Simulation summary

[HSEsol] L12 FePt3: m_spin(Fe) = 3.83 Bohr magnetons, m_spin(Pt) = 0.57 Bohr magnetons [lab value: ordered moment 3.3 μB (Cu3Au type, for Fe, atomically ordered, neutron diffraction)]
[HSE] ferric selenite (P63/m, No. 176): m_spin(Fe) = 3.99 Bohr magnetons
[vdW-DF2] orthorhombic Fe7C3 (Pnma, No. 62): m_spin(Fe) = 1.92 Bohr magnetons